Computed values

AlB2-type NbB2 [P6/mmm] was studied in PET-MAD-S 1.6 (machine-learned potential), where its unit-cell volume (3 atoms) equals 27.96 Å³ and its volume per atom equals 9.321 Å³.
rock-salt ytterbium monosulfide was studied in r2SCAN+rVV10, where its unit cell volume (8 atoms) equals 168.6 Å³ and its volume per atom equals 21.07 Å³.
ZrTiPt [P4/nmm] was studied in HSE03, where its unit cell volume equals 107.3 Å³ and its number of atoms in the cell equals 6.
Within SCAN, tetragonal MgCuZn2 intermetallic [I4/mmm, No. 139] is found to have a unit cell volume (8 atoms) of 112.3 Å³.
Within vdW-DF3-opt2, hexagonal VSn intermetallic [P6/mmm, No. 191] is found to have a cell volume of 117.5 Å³ and a number of atoms in the cell of 6.
Fe6GaMg [P4/mmm] was studied in SevenNet-0 (machine-learned potential), where its cell volume (Z = 1) equals 101.0 Å³.
Within r2SCAN meta-GGA, Sc2O2S [P-3m1] is found to have a cell volume V (Z = 1) of 67.60 Å³.
Within r2SCAN+rVV10, orthorhombic silver manganese chloride AgMnCl3 [Cmc2_1, No. 36] is found to have a unit-cell volume (Z = 4) of 458.4 Å³.
Within PET-OMat-S (machine-learned potential), orthorhombic TaVGa intermetallic [Imma, No. 74] is found to have a unit-cell volume of 184.5 Å³ and a number of atoms in the cell of 12.
rhombohedral Mn4OSe3 [R3m, No. 160] was studied in r2SCAN meta-GGA, where its cell volume (hexagonal axes) equals 547.9 Å³ and its number of atoms in the cell equals 24.
Ca35PdN12Te18 [P1] was studied in r2SCAN meta-GGA, where its volume of the conventional unit cell (Z = 1) equals 1632 Å³.
Within GGA-PBEsol, rhombohedral cadmium ruthenium phosphide CdRuP2 [R3m, No. 160] is found to have a volume of the conventional unit cell (hexagonal axes, Z = 3) of 243.7 Å³ and a volume per atom of 20.31 Å³.
tetragonal potassium copper chloride KCuCl2 [I-42d, No. 122] was studied in PET-MAD-S 1.6+D3(BJ) (machine-learned potential) (remark: doubtful: it relaxed to a cell whose proportions differ from the given one's by over 8%), where its unit cell volume (Z = 4) equals 367.7 Å³.
hexagonal Mg3Rh intermetallic [P6_3cm, No. 185] was studied in r2SCAN meta-GGA, where its unit cell volume (Z = 6) equals 442.6 Å³.
Within r2SCAN+rVV10, monoclinic Tl2PdAs4Se8 [Cm, No. 8] is found to have a cell volume V of 814.5 Å³, a number of formula units Z of 2 and a volume per atom of 27.15 Å³.
hexagonal scandium mononitride [P-6m2, No. 187] was studied in MACE-MPA-0 (machine-learned potential), where its unit-cell volume equals 24.20 Å³ and its number of atoms in the cell equals 2.
W2VSi2Ge [Cmmm] was studied in r2SCAN meta-GGA, where its volume of the unit cell (Z = 2) equals 171.0 Å³.
LiHg2InS4 [I-4] was studied in r2SCAN meta-GGA, where its conventional cell volume (16 atoms) equals 388.5 Å³ and its volume per atom equals 24.28 Å³.
CsPbCuS2 [P2/c] was studied in r2SCAN+rVV10, where its unit cell volume equals 306.5 Å³, its number of formula units Z equals 2 and its volume per atom equals 30.65 Å³.
Pt3Hg [I4/mmm] was studied in r2SCAN meta-GGA, where its volume of the conventional unit cell equals 131.1 Å³ and its number of atoms in the cell equals 8.
Within PBE+U, cubic rubidium nickel zinc fluoride Rb4Ni3ZnF12 [Im-3m, No. 229] is found to have a cell volume (40 atoms) of 569.6 Å³.
Within AM05, monoclinic aluminium telluride [Cc, No. 9] is found to have a unit cell volume of 643.8 Å³ and a number of formula units Z of 4.
tetragonal Ba2TiSi2O8 [P4bm, No. 100] was studied in DFT-LDA, where its cell volume (Z = 2) equals 369.0 Å³.
tetragonal GePb2C2Sn [I-4m2, No. 119] was studied in PET-OMat-S (machine-learned potential), where its unit cell volume equals 271.5 Å³, its number of formula units Z equals 2 and its volume per atom equals 22.63 Å³.